DFT results

With r2SCAN, we obtain for Co2In9Sr [P6/mmm] a states at the Fermi level of 0.21 per eV per atom. With r2SCAN, we obtain for Ag2LaO6Te [P21/c] a states at the Fermi level of 0.21 per eV per atom. Calculations on BBr6Zr4 [Pbam] with r2SCAN+rVV10 yield a states at the Fermi level of 0.30 per eV per atom. Calculations on LaP2Zr [R-3m] with r2SCAN yield a states at the Fermi level of 0.40 per eV per atom. Calculations on Ag5Cl12Mn2 [C2/m] with r2SCAN+U yield a states at the Fermi level of 0.42 per eV per atom. Calculations on Ni5SnY12 [Immm] with r2SCAN yield a states at the Fermi level of 0.89 per eV per atom. Calculations on BaPt2In [P63/mmc] with r2SCAN yield a states at the Fermi level of 0.37 per eV per atom. Calculations on AuRhSc [P63/mmc] with r2SCAN yield a states at the Fermi level of 0.49 per eV per atom. Calculations on Al3Au4SnSr2 [P-4m2] with r2SCAN yield a states at the Fermi level of 0.35 per eV per atom. With r2SCAN, we obtain for LiMnTeO6 [P312] a states at the Fermi level of 0.43 per eV per atom. Calculations on ErGa2Ni [Cmcm] with r2SCAN yield a states at the Fermi level of 0.36 per eV per atom. Calculations on ZrRh2Cu [P4/mmm] with r2SCAN yield a states at the Fermi level of 0.72 per eV per atom. With r2SCAN, we obtain for GdCo4B [P6/mmm] a states at the Fermi level of 0.57 per eV per atom. Calculations on YAlSn2 [P4/mmm] with r2SCAN yield a states at the Fermi level of 0.40 per eV per atom. With r2SCAN, we obtain for Y3Rh8Pd [R3m] a states at the Fermi level of 0.89 per eV per atom. Calculations on Co25Ni4 [I-43m] with r2SCAN yield a states at the Fermi level of 0.96 per eV per atom. With r2SCAN, we obtain for MgRu2Y2 [P4/mbm] a states at the Fermi level of 0.71 per eV per atom. Calculations on SmCd2 [P6/mmm] with r2SCAN yield a states at the Fermi level of 0.71 per eV per atom. Calculations on ErMn6Sn6 [P6/mmm] with r2SCAN yield a states at the Fermi level of 0.52 per eV per atom. Calculations on ordered YTe0.5Se0.5 [P63/mmc] with r2SCAN+rVV10 yield a states at the Fermi level of 0.27 per eV per atom. With r2SCAN, we obtain for Ni5PtZn2 [Cmmm] a states at the Fermi level of 0.63 per eV per atom. With r2SCAN, we obtain for HoNiP [P63/mmc] a states at the Fermi level of 0.44 per eV per atom. Calculations on As5Ba8S [I-4] with r2SCAN+rVV10 yield a states at the Fermi level of 0.79 per eV per atom. With r2SCAN, we obtain for Al3CoSn2Y3 [P-62m] a states at the Fermi level of 0.32 per eV per atom.